DFT results

crystal & symmetry & functional & remark & result \\
\hline
ScGaAl3As5 & Imm2 & SevenNet-0 (machine-learned potential) & - & conventional cell volume (Z = 2) 489.6 Å³ \\
ScGaN2 & R-3m & MACE-MPA-0 (machine-learned potential) & - & conventional cell volume (hexagonal axes) 126.5 Å³; number of formula units Z 3; volume per atom 10.54 Å³ \\
monoclinic Ti$_4$CoNiAl$_5$ & Pm, #6 & MACE-MPA-0 (machine-learned potential) & - & conventional cell volume 166.6 Å³; number of atoms in the cell 11 \\
trigonal Cd$_6$S$_2$SeTe$_3$ & P3m1, #156 & HSE06 & - & conventional cell volume 370.1 Å³; number of atoms in the cell 12; volume per atom 30.84 Å³ \\
Mg2AuZn3 & R-3m & SCAN+rVV10 & - & conventional cell volume (hexagonal axes) 286.4 Å³; number of atoms in the cell 18 \\
tetragonal Ba$_4$CuAuBi$_2$ & P4/mmm, #123 & r²SCAN & - & conventional cell volume (Z = 1) 290.0 Å³ \\
monoclinic La$_2$YLuPSbBi$_2$ & Pm, #6 & HSE06 & - & conventional cell volume (8 atoms) 247.2 Å³ \\
trigonal ordered Sn$_{0.875}$Si$_{0.125}$ & P3m1, #156 & GFN1-xTB (tight binding) & - & conventional cell volume 260.1 Å³; number of atoms in the cell 8 \\
monoclinic BaCaNi & P2$_1$/m, #11 & GAM & - & conventional cell volume 217.1 Å³; number of atoms in the cell 6 \\
Zr2NiZnB2 & Amm2 & r²SCAN & - & conventional cell volume (12 atoms) 154.9 Å³ \\
Sn2BiSbSe6 & R3 & PBEsol+D3(BJ) & - & conventional cell volume (hexagonal axes) 787.6 Å³; number of formula units Z 3; volume per atom 26.25 Å³ \\
cubic Y$_2$OsHg & Fm$\bar{3}$m, #225 & r2SCAN+rVV10 & - & conventional cell volume 349.1 Å³; number of atoms in the cell 16 \\
Fe2PdPt5 & I4/mmm & LDA & not the ground state & conventional cell volume (16 atoms) 222.9 Å³ \\
BaMg2Ga2 & I4/mmm & r²SCAN & - & conventional cell volume 257.8 Å³; number of atoms in the cell 10 \\
tetragonal PtHg$_2$ & P4/mmm, #123 & rev-vdW-DF2 & - & conventional cell volume 67.59 Å³; number of atoms in the cell 3 \\
trigonal Sr$_2$PbMgNb$_2$O$_9$ & P$\bar{3}$m1, #164 & MACE-MPA-0 (machine-learned potential) & - & conventional cell volume (15 atoms) 202.0 Å³ \\
Y3Cu2Zn4 & C2/m & PBEsol & - & conventional cell volume (Z = 2) 336.2 Å³ \\
monoclinic TiW$_2$VC$_2$ & Pm, #6 & optB88-vdW & - & conventional cell volume 72.99 Å³; number of formula units Z 1 \\
tetragonal TiTaS & P4/nmm, #129 & BEEF-vdW & - & conventional cell volume 104.6 Å³; number of atoms in the cell 6 \\
tetragonal LuOBiS$_2$ & P4/nmm, #129 & r2SCAN+D3(BJ) & - & conventional cell volume 207.5 Å³; number of formula units Z 2; volume per atom 20.75 Å³ \\
cubic SrAg$_5$ & F$\bar{4}$3m, #216 & PET-OMat-S (machine-learned potential) & - & conventional cell volume (24 atoms) 515.2 Å³ \\
tetragonal Mg$_3$CuZn$_2$ & P4/mmm, #123 & r2SCAN+D3(BJ)+SOC & - & conventional cell volume (6 atoms) 96.82 Å³; volume per atom 16.14 Å³ \\
trigonal K$_2$TiN$_2$ & P$\bar{3}$m1, #164 & PET-OMat-S (machine-learned potential) & - & conventional cell volume (Z = 1) 95.06 Å³ \\
tetragonal ZnHfN$_2$ & I4$_1$/amd, #141 & PET-OMat-S (machine-learned potential) & - & conventional cell volume (16 atoms) 185.6 Å³; volume per atom 11.60 Å³ \\